Calculated properties

PBEsol+DMFT predicts that CoNi2Se4 (space group C2/m) has an electronic heat capacity coefficient γ of 13.510 mJ/(mol K²).